rVV10 predicts that C28H22O2S4 [P2_1/c] has a conventional cell volume of 1181 Å³ and a number of formula units Z of 2.
r2SCAN meta-GGA gives zirconium [Fm-3m] a conventional cell volume of 93.30 Å³ and a number of atoms in the cell of 4.